First-principles data

Task: estimate the MACE-MPA-0 (machine-learned potential) result for CuSbAs2 (space group I-42d).
Answer: volume of the conventional unit cell (16 atoms) 397.1 Å³

Task: estimate the r²SCAN result for Sn2Hg2SeTe3 (space group Cmmm).
Answer: volume of the conventional unit cell 462.4 Å³ and number of atoms in the cell 16

Q: What does r2SCAN+rVV10 give for K3AgTe (space group R3c)?
A: The volume of the conventional unit cell (hexagonal axes, 30 atoms) is 1469 Å³.

Q: What does AM05 give for CuCaAlSe3 (space group Cm)?
A: The volume of the conventional unit cell (Z = 2) is 307.0 Å³.

Q: What does HSE give for La3Mg2TaO9 (space group P2_1/c)?
A: The volume of the conventional unit cell (Z = 4) is 761.4 Å³.

Task: estimate the r2SCAN+rVV10 result for Rb2K2OI2 (space group I4/mmm).
Answer: volume of the conventional unit cell (14 atoms) 502.0 Å³ and volume per atom 35.86 Å³

Q: What does GGA-PBEsol give for ordered Ge0.4Sn0.6 (space group Imma)?
A: The volume of the conventional unit cell is 597.0 Å³, the number of atoms in the cell is 20 and the volume per atom is 29.85 Å³.

Q: What does r²SCAN give for Zr5Al3P (space group P6_3/mcm)?
A: The volume of the conventional unit cell is 358.4 Å³, the number of formula units Z is 2 and the volume per atom is 19.91 Å³.

Q: What does r²SCAN give for BaEuS6 (space group P-4)?
A: The volume of the conventional unit cell (Z = 1) is 187.0 Å³.

Q: What does r2SCAN+rVV10 give for TlSe2 (space group I4/mcm)?
A: The volume of the conventional unit cell is 325.0 Å³ and the number of atoms in the cell is 12.

Q: What does HSE give for CsAlSe2 (space group C2/c)?
A: The volume of the conventional unit cell (16 atoms) is 569.0 Å³.

Q: What does MACE-MPA-0 (machine-learned potential) give for CuMn4FeS8 (space group F-43m)?
A: The volume of the conventional unit cell (Z = 4) is 906.9 Å³ and the volume per atom is 16.19 Å³.

Task: estimate the r2SCAN+rVV10 result for MgYAu2Ga2 (space group P-3m1).
Answer: volume of the conventional unit cell 114.2 Å³, number of atoms in the cell 6 and volume per atom 19.03 Å³

Q: What does GGA-PBEsol give for Ti3VIn2 (space group Amm2)?
A: The volume of the conventional unit cell is 207.0 Å³ and the number of atoms in the cell is 12.

Q: What does PET-OMat-S (machine-learned potential) give for SrTi2Si2 (space group P-3m1)?
A: The volume of the conventional unit cell is 120.1 Å³ and the number of atoms in the cell is 5.

Task: estimate the r²SCAN result for V(SH)S (space group P2_1/m).
Answer: volume of the conventional unit cell (Z = 2) 137.7 Å³